Computed values

AuCu/GaN(000-1) Schottky contact by r²SCAN -> areal energy density of the interface 1.44 J/m²